Calculated properties

r2SCAN+rVV10 predicts that La3SiN in No. 127 has a PDOS(EF) of lanthanum 5d orbitals per eV per atom of La of 0.84, a PDOS(EF) of lanthanum 4f orbitals per eV per atom of La of 0.081, a PDOS(EF) of silicon 3p orbitals per eV per atom of Si of 0.17 and a PDOS(EF) of nitrogen 2p orbitals per eV per atom of N of 0.038.
r2SCAN meta-GGA predicts that Ca2Pd3GaSi4 in No. 115 has a PDOS(EF) of calcium 3d orbitals per eV per atom of Ca of 0.28, a PDOS(EF) of palladium 4d orbitals per eV per atom of Pd of 0.21, a PDOS(EF) of gallium 4s orbitals per eV per atom of Ga of 0.025, a PDOS(EF) of gallium 4p orbitals per eV per atom of Ga of 0.16 and a PDOS(EF) of silicon 3p orbitals per eV per atom of Si of 0.41.
r2SCAN+rVV10 predicts that CaCo in R-3m has a PDOS(EF) of calcium 3d orbitals per eV per atom of Ca of 0.26 and a PDOS(EF) of cobalt 3d orbitals per eV per atom of Co of 0.53.
r2SCAN meta-GGA predicts that CaAgZn in No. 62 has a PDOS(EF) of calcium 3d orbitals per eV per atom of Ca of 0.58, a PDOS(EF) of silver 4d orbitals per eV per atom of Ag of 0.035 and a PDOS(EF) of zinc 3d orbitals per eV per atom of Zn of 0.005.
r2SCAN meta-GGA predicts that Ti2RuGa2 in No. 127 has a PDOS(EF) of titanium 3d orbitals per eV per atom of Ti of 0.28, a PDOS(EF) of ruthenium 4d orbitals per eV per atom of Ru of 0.22, a PDOS(EF) of gallium 4s orbitals per eV per atom of Ga of 0.004 and a PDOS(EF) of gallium 4p orbitals per eV per atom of Ga of 0.039.
r2SCAN meta-GGA gives HfNbAu in P4/nmm a PDOS(EF) of hafnium 5d orbitals per eV per atom of Hf of 0.77, a PDOS(EF) of niobium 4d orbitals per eV per atom of Nb of 0.99 and a PDOS(EF) of gold 5d orbitals per eV per atom of Au of 0.069.
r2SCAN meta-GGA predicts that La2Ag3Al in No. 69 has a PDOS(EF) of lanthanum 5d orbitals per eV per atom of La of 1.18, a PDOS(EF) of lanthanum 4f orbitals per eV per atom of La of 0.14, a PDOS(EF) of silver 4d orbitals per eV per atom of Ag of 0.063 and a PDOS(EF) of aluminum 3p orbitals per eV per atom of Al of 1.05.
r2SCAN meta-GGA predicts that YbPdCu4 in No. 216 has a PDOS(EF) of ytterbium 5d orbitals per eV per atom of Yb of 0.38, a PDOS(EF) of ytterbium 4f orbitals per eV per atom of Yb of 1.20, a PDOS(EF) of palladium 4d orbitals per eV per atom of Pd of 0.16 and a PDOS(EF) of copper 3d orbitals per eV per atom of Cu of 0.068.
r2SCAN meta-GGA predicts that CePt2In2 in No. 11 has a PDOS(EF) of cerium 5d orbitals per eV per atom of Ce of 0.42, a PDOS(EF) of cerium 4f orbitals per eV per atom of Ce of 1.66, a PDOS(EF) of platinum 5d orbitals per eV per atom of Pt of 0.18, a PDOS(EF) of indium 5s orbitals per eV per atom of In of 0.035 and a PDOS(EF) of indium 5p orbitals per eV per atom of In of 0.31.
r2SCAN meta-GGA predicts that Y2Pt3GeSi4 in No. 115 has a PDOS(EF) of yttrium 4d orbitals per eV per atom of Y of 0.40, a PDOS(EF) of platinum 5d orbitals per eV per atom of Pt of 0.14, a PDOS(EF) of germanium 4s orbitals per eV per atom of Ge of 0.061, a PDOS(EF) of germanium 4p orbitals per eV per atom of Ge of 0.12 and a PDOS(EF) of silicon 3p orbitals per eV per atom of Si of 0.22.
r2SCAN meta-GGA gives Y2ZrIr3 in No. 194 a PDOS(EF) of yttrium 4d orbitals per eV per atom of Y of 0.41, a PDOS(EF) of zirconium 4d orbitals per eV per atom of Zr of 0.70 and a PDOS(EF) of iridium 5d orbitals per eV per atom of Ir of 0.24.
r2SCAN meta-GGA predicts that SrNiRuP2 in I-4m2 has a PDOS(EF) of strontium 4d orbitals per eV per atom of Sr of 0.42, a PDOS(EF) of nickel 3d orbitals per eV per atom of Ni of 0.55, a PDOS(EF) of ruthenium 4d orbitals per eV per atom of Ru of 0.81 and a PDOS(EF) of phosphorus 3p orbitals per eV per atom of P of 0.36.
r2SCAN+rVV10 predicts that Pd2PtTe6 in No. 12 has a PDOS(EF) of palladium 4d orbitals per eV per atom of Pd of 0.24, a PDOS(EF) of platinum 5d orbitals per eV per atom of Pt of 0.14, a PDOS(EF) of tellurium 5s orbitals per eV per atom of Te of 0.012 and a PDOS(EF) of tellurium 5p orbitals per eV per atom of Te of 0.41.
r2SCAN meta-GGA predicts that Mg2Ir3Si in R-3m has a PDOS(EF) of iridium 5d orbitals per eV per atom of Ir of 1.06 and a PDOS(EF) of silicon 3p orbitals per eV per atom of Si of 0.27.
r2SCAN meta-GGA gives BaCuGe in No. 187 a PDOS(EF) of barium 5d orbitals per eV per atom of Ba of 0.47, a PDOS(EF) of copper 3d orbitals per eV per atom of Cu of 0.25, a PDOS(EF) of germanium 4s orbitals per eV per atom of Ge of 0.021 and a PDOS(EF) of germanium 4p orbitals per eV per atom of Ge of 1.22.
r2SCAN meta-GGA gives BiRhTiO6 in No. 149 a PDOS(EF) of bismuth 6s orbitals per eV per atom of Bi of 0.047, a PDOS(EF) of bismuth 6p orbitals per eV per atom of Bi of 0.012, a PDOS(EF) of rhodium 4d orbitals per eV per atom of Rh of 1.11, a PDOS(EF) of titanium 3d orbitals per eV per atom of Ti of 0.076 and a PDOS(EF) of oxygen 2p orbitals per eV per atom of O of 0.20.
r2SCAN meta-GGA gives La5Zn4Ga in No. 123 a PDOS(EF) of lanthanum 5d orbitals per eV per atom of La of 1.27, a PDOS(EF) of lanthanum 4f orbitals per eV per atom of La of 0.14, a PDOS(EF) of zinc 3d orbitals per eV per atom of Zn of 0.017, a PDOS(EF) of gallium 4s orbitals per eV per atom of Ga of 0.045 and a PDOS(EF) of gallium 4p orbitals per eV per atom of Ga of 0.58.
r2SCAN meta-GGA gives Mg3CuGa2 in No. 72 a PDOS(EF) of copper 3d orbitals per eV per atom of Cu of 0.095, a PDOS(EF) of gallium 4s orbitals per eV per atom of Ga of 0.051 and a PDOS(EF) of gallium 4p orbitals per eV per atom of Ga of 0.56.
r2SCAN meta-GGA gives VNiGa2 in No. 123 a PDOS(EF) of vanadium 3d orbitals per eV per atom of V of 1.22, a PDOS(EF) of nickel 3d orbitals per eV per atom of Ni of 0.60, a PDOS(EF) of gallium 4s orbitals per eV per atom of Ga of 0.021 and a PDOS(EF) of gallium 4p orbitals per eV per atom of Ga of 0.090.
r2SCAN meta-GGA predicts that Ce4N2S3 in No. 12 has a PDOS(EF) of cerium 5d orbitals per eV per atom of Ce of 0.13, a PDOS(EF) of cerium 4f orbitals per eV per atom of Ce of 1.31, a PDOS(EF) of nitrogen 2p orbitals per eV per atom of N of 0.014 and a PDOS(EF) of sulfur 3p orbitals per eV per atom of S of 0.014.
r2SCAN meta-GGA gives GeSi64 in No. 215 a PDOS(EF) of germanium 4s orbitals per eV per atom of Ge of 0.026, a PDOS(EF) of germanium 4p orbitals per eV per atom of Ge of 1.58 and a PDOS(EF) of silicon 3p orbitals per eV per atom of Si of 0.13.
r2SCAN meta-GGA predicts that Ca8IrGa2 in No. 12 has a PDOS(EF) of calcium 3d orbitals per eV per atom of Ca of 0.58, a PDOS(EF) of iridium 5d orbitals per eV per atom of Ir of 0.16, a PDOS(EF) of gallium 4s orbitals per eV per atom of Ga of 0.022 and a PDOS(EF) of gallium 4p orbitals per eV per atom of Ga of 0.82.
r2SCAN meta-GGA predicts that Pd4Au3 in No. 71 has a PDOS(EF) of palladium 4d orbitals per eV per atom of Pd of 1.25 and a PDOS(EF) of gold 5d orbitals per eV per atom of Au of 0.31.
r2SCAN meta-GGA gives SrCu3Au2 in No. 191 a PDOS(EF) of strontium 4d orbitals per eV per atom of Sr of 0.52, a PDOS(EF) of copper 3d orbitals per eV per atom of Cu of 0.12 and a PDOS(EF) of gold 5d orbitals per eV per atom of Au of 0.062.
r2SCAN meta-GGA gives LaRe2Si2 in No. 74 a PDOS(EF) of lanthanum 5d orbitals per eV per atom of La of 0.24, a PDOS(EF) of lanthanum 4f orbitals per eV per atom of La of 0.057, a PDOS(EF) of rhenium 5d orbitals per eV per atom of Re of 0.45 and a PDOS(EF) of silicon 3p orbitals per eV per atom of Si of 0.097.
r2SCAN meta-GGA predicts that triclinic Mn4Al11 has a PDOS(EF) of manganese 3d orbitals per eV per atom of Mn of 0.69 and a PDOS(EF) of aluminum 3p orbitals per eV per atom of Al of 0.11.
r2SCAN meta-GGA predicts that Y2RuGa8 in P4/mmm has a PDOS(EF) of yttrium 4d orbitals per eV per atom of Y of 0.32, a PDOS(EF) of ruthenium 4d orbitals per eV per atom of Ru of 0.45, a PDOS(EF) of gallium 4s orbitals per eV per atom of Ga of 0.044 and a PDOS(EF) of gallium 4p orbitals per eV per atom of Ga of 0.18.
r2SCAN meta-GGA gives Mg5Ga5Al2 in No. 12 a PDOS(EF) of gallium 4s orbitals per eV per atom of Ga of 0.081, a PDOS(EF) of gallium 4p orbitals per eV per atom of Ga of 0.42 and a PDOS(EF) of aluminum 3p orbitals per eV per atom of Al of 0.27.
r2SCAN meta-GGA predicts that Rh2AgSi in No. 123 has a PDOS(EF) of rhodium 4d orbitals per eV per atom of Rh of 0.66, a PDOS(EF) of silver 4d orbitals per eV per atom of Ag of 0.092 and a PDOS(EF) of silicon 3p orbitals per eV per atom of Si of 0.15.
r2SCAN meta-GGA gives Ta2Fe3Al in P63/mmc a PDOS(EF) of tantalum 5d orbitals per eV per atom of Ta of 0.70, a PDOS(EF) of iron 3d orbitals per eV per atom of Fe of 0.45 and a PDOS(EF) of aluminum 3p orbitals per eV per atom of Al of 0.14.
r2SCAN meta-GGA predicts that V3Mo in No. 225 has a PDOS(EF) of vanadium 3d orbitals per eV per atom of V of 1.30 and a PDOS(EF) of molybdenum 4d orbitals per eV per atom of Mo of 0.57.
r2SCAN meta-GGA predicts that ScAlSi2 in No. 119 has a PDOS(EF) of scandium 3d orbitals per eV per atom of Sc of 0.46, a PDOS(EF) of aluminum 3p orbitals per eV per atom of Al of 0.068 and a PDOS(EF) of silicon 3p orbitals per eV per atom of Si of 0.32.